Simulation summary

Al5CuTa2 [P4/mmm, tetragonal] was studied in DFT (PBEsol), where its lowest zone-centre optic mode frequency (negative when imaginary) equals 38.83 cm^-1.

Zn3CdS3Te [Cm, monoclinic] (+3% [100] uniaxial strain) was studied in HSE06 hybrid DFT, where its lowest zone-centre optic mode frequency (negative when imaginary) equals 38.33 cm^-1.

Within PET-OMAD-S (machine-learned potential), Al2B3P4As [R3m, rhombohedral] is found to have a lowest zone-centre optic mode frequency (negative when imaginary) of 68.12 cm^-1.

zincite (ZnO) ([1-100] axis strained by +1%, remaining dimensions unchanged) was studied in r2SCAN meta-GGA, where its lowest zone-centre optic mode frequency (negative when imaginary) equals 93.27 cm^-1.

Zn6Cu2Ag2LuLa [Imm2, orthorhombic] ((010) in-plane biaxial strain of +1.6%) was studied in SevenNet-l3i5 (machine-learned potential), where its lowest zone-centre optic mode frequency (negative when imaginary) equals 35.19 cm^-1.

Within PET-OMat-S (machine-learned potential), Ir6WTa [P4/mmm, tetragonal] is found to have a lowest zone-centre optic mode frequency (negative when imaginary) of 102.5 cm^-1.

Within MACE-MPA-0 (machine-learned potential), Bi2MgSrRb2 [P-4m2, tetragonal] (in the Cs2SrMgBi2 lattice) is found to have a lowest zone-centre optic mode frequency (negative when imaginary) of 41.79 cm^-1.

Within r2SCAN meta-GGA, RuCo2Ga3 [P4/mmm] is found to have a lowest zone-centre optic mode frequency (negative when imaginary) of 109.3 cm^-1.

Within DFT (PBEsol), AgCu2AuSn2 [I4mm] (+5.4% shear strain between [110] and [001]) is found to have a lowest zone-centre optic mode frequency (negative when imaginary) of 48.44 cm^-1.

Within HSE06 hybrid DFT, CdCa4SrS6 [C2/m, monoclinic] (in the SrCa4CdSe6 lattice) is found to have a lowest zone-centre optic mode frequency (negative when imaginary) of -40.71 cm^-1.

TiSTe [P63mc, hexagonal] was studied in r²SCAN+rVV10, where its lowest zone-centre optic mode frequency (negative when imaginary) equals 24.16 cm^-1.

Within DFT (PBEsol), CsRbLi2Te2 [P4mm] is found to have a lowest zone-centre optic mode frequency (negative when imaginary) of 52.94 cm^-1, a mean clamped-ion dielectric constant of 4.715, a polarization-averaged long-wavelength refractive index of 2.171 and a refractive index difference ne − no of -0.101.

Within r²SCAN+rVV10, ZrSnPtS6 [P3m1] is found to have a lowest zone-centre optic mode frequency (negative when imaginary) of 24.42 cm^-1.

Within PET-OMat-S+D3(BJ) (machine-learned potential), As3PSe6 [Pm, monoclinic] is found to have a lowest zone-centre optic mode frequency (negative when imaginary) of 55.17 cm^-1.

Within PET-OMAD-S (machine-learned potential), Ag2LaMg [R-3m, rhombohedral] is found to have a lowest zone-centre optic mode frequency (negative when imaginary) of 83.59 cm^-1.

ZnAgRhH6 [F-43m] was studied in DFT (PBEsol), where its lowest zone-centre optic mode frequency (negative when imaginary) equals -503.9 cm^-1, its mean clamped-ion dielectric constant equals 8.228, its polarization-averaged long-wavelength refractive index equals 2.869 and its refractive index difference ne − no equals 0.000.

Within r2SCAN meta-GGA, GaKSe2 [C2/c, monoclinic] ((001) in-plane biaxial strain of +1.6%) is found to have a lowest zone-centre optic mode frequency (negative when imaginary) of 24.08 cm^-1, a mean clamped-ion dielectric constant of 4.114 and a polarization-averaged long-wavelength refractive index of 2.028.

Within DFT (PBEsol), Sr6AsN [C2/m] is found to have a lowest zone-centre optic mode frequency (negative when imaginary) of 52.17 cm^-1.

Within DFT (PBEsol), Sr2GeO4 [Ama2, orthorhombic] (biaxially strained by -3% in the (010) plane, cell otherwise fixed) is found to have a lowest zone-centre optic mode frequency (negative when imaginary) of 87.54 cm^-1, a mean clamped-ion dielectric constant of 3.514 and a polarization-averaged long-wavelength refractive index of 1.875.

Within DFT-LDA, InCu [P63/mmc] (at 5 GPa) is found to have a lowest zone-centre optic mode frequency (negative when imaginary) of 121.1 cm^-1.

beta-TiAl2O5 (+1.2% [010] uniaxial strain) was studied in DFT (PBEsol), where its lowest zone-centre optic mode frequency (negative when imaginary) equals 163.3 cm^-1, its mean clamped-ion dielectric constant equals 4.162 and its polarization-averaged long-wavelength refractive index equals 2.040. When unstrained TiAl2O5 (orthorhombic, Cmcm) is measured, the refractive index is 1.98 (at 589 nm, least principal value).

Within DFT (PBEsol), InBi [P4/mmm, tetragonal] is found to have a lowest zone-centre optic mode frequency (negative when imaginary) of 12.80 cm^-1.

NbPt2 [I4/mmm] was studied in PET-MAD-S 1.6 (machine-learned potential), where its lowest zone-centre optic mode frequency (negative when imaginary) equals 109.4 cm^-1.

Within r2SCAN meta-GGA, Mg2C3 [Pnnm] is found to have a lowest zone-centre optic mode frequency (negative when imaginary) of 109.6 cm^-1, a mean clamped-ion dielectric constant of 5.148 and a polarization-averaged long-wavelength refractive index of 2.269.